With r²SCAN, we obtain for La5RhIn2 [Pbam] a permittivity at 633 nm (ε1) of -2.2 and a permittivity at 633 nm (ε2) of 19.
With r²SCAN, we obtain for tetragonal Fe3AuAl4 [P4/mmm] a permittivity at 633 nm (ε1) of 0.58 and a permittivity at 633 nm (ε2) of 19.
With r²SCAN, we obtain for tetragonal ScZrRhZn [P4mm] a permittivity at 633 nm (ε1) of -1.7 and a permittivity at 633 nm (ε2) of 22.
With r²SCAN, we obtain for Sc4RhPd2 [R-3m] a permittivity at 633 nm (ε1) of -2.9 and a permittivity at 633 nm (ε2) of 13.
Calculations on MgAgAl3 [P21/m] with r²SCAN yield a permittivity at 633 nm (ε1) of -27 and a permittivity at 633 nm (ε2) of 33.
Calculations on monoclinic CuPtTe4 [P2/m] with r2SCAN+rVV10 yield a permittivity at 633 nm (ε1) of -1.6 and a permittivity at 633 nm (ε2) of 18.
With r²SCAN, we obtain for hexagonal La2Pt3Zn6 [P-62m] a permittivity at 633 nm (ε1) of -9.6 and a permittivity at 633 nm (ε2) of 18.
With r²SCAN, we obtain for tetragonal SrRuAs2 [P4/nmm] a permittivity at 633 nm (ε1) of 1.1 and a permittivity at 633 nm (ε2) of 15.
Calculations on orthorhombic Ca2Ni5Zn5 [Pmmm] with r²SCAN yield a permittivity at 633 nm (ε1) of -8.8 and a permittivity at 633 nm (ε2) of 13.
With r²SCAN, we obtain for cubic AuCr4S8 [F-43m] a permittivity at 633 nm (ε1) of 7.0 and a permittivity at 633 nm (ε2) of 3.6.
Calculations on Au4InBi2Sb [I4/mmm] with r2SCAN+rVV10 yield a permittivity at 633 nm (ε1) of -31 and a permittivity at 633 nm (ε2) of 20.
Calculations on orthorhombic Ca2Ag3Sn [Fmmm] with r²SCAN yield a permittivity at 633 nm (ε1) of -6.6 and a permittivity at 633 nm (ε2) of 12.
With r²SCAN, we obtain for orthorhombic LaPdAl2 [Cmcm] a permittivity at 633 nm (ε1) of -3.9 and a permittivity at 633 nm (ε2) of 21.
Calculations on tetragonal CaPt4Zn4 [P42/nmc] with r²SCAN yield a permittivity at 633 nm (ε1) of -2.0 and a permittivity at 633 nm (ε2) of 16.
With r²SCAN, we obtain for cubic Mg2PdPt [Fm-3m] a permittivity at 633 nm (ε1) of -11 and a permittivity at 633 nm (ε2) of 12.
With r²SCAN, we obtain for tetragonal LaSc2Fe [P4/mmm] a permittivity at 633 nm (ε1) of -6.7 and a permittivity at 633 nm (ε2) of 20.
With r²SCAN, we obtain for VMnRh2 [P4/mmm] a permittivity at 633 nm (ε1) of 3.4 and a permittivity at 633 nm (ε2) of 33.
With r²SCAN, we obtain for Ni4CdP3 [Imm2] a permittivity at 633 nm (ε1) of -0.23 and a permittivity at 633 nm (ε2) of 20.
Calculations on tetragonal LaIrAsF [P4/nmm] with r²SCAN yield a permittivity at 633 nm (ε1) of 16 and a permittivity at 633 nm (ε2) of 15.
Calculations on rhombohedral Sr2Mg3Au6 [R-3c] with r²SCAN yield a permittivity at 633 nm (ε1) of -10 and a permittivity at 633 nm (ε2) of 16.
With r2SCAN+rVV10, we obtain for Ti2NbS6 [C2/m] a permittivity at 633 nm (ε1) of 2.3 and a permittivity at 633 nm (ε2) of 14.
With r²SCAN, we obtain for cubic RuRhP [F-43m] a permittivity at 633 nm (ε1) of -3.6 and a permittivity at 633 nm (ε2) of 11.
Calculations on trigonal AgAuNb2Se4 [P-3m1] with r²SCAN yield a permittivity at 633 nm (ε1) of 7.6 and a permittivity at 633 nm (ε2) of 9.8.
With r2SCAN+rVV10, we obtain for monoclinic AuSb5 [C2/m] a permittivity at 633 nm (ε1) of -36 and a permittivity at 633 nm (ε2) of 18.